DFT results

1. IrSi–Si(110) interface, with segregated In: r2SCAN meta-GGA interface energy per unit area 1.17 J/m²
2. MgY on 6H-SiC(0001): r2SCAN meta-GGA interface energy per unit area 0.95 J/m²
3. La5Si3–Si(001) interface, with segregated Sc: r2SCAN meta-GGA interface energy per unit area -0.10 J/m²
4. VCoSi–6H-SiC(000-1) interface: r2SCAN meta-GGA interface energy per unit area 2.64 J/m²
5. Au–InAlAs2(110) interface: r2SCAN meta-GGA interface energy per unit area 0.49 J/m²
6. Nb–InGaAs2(110) interface: r2SCAN meta-GGA interface energy per unit area 0.248 J/m²
7. LaB6 on GaN(0001): r2SCAN meta-GGA interface energy per unit area 1.90 J/m²
8. TiRh3–SiGe(110) interface: r2SCAN meta-GGA interface energy per unit area -0.86 J/m²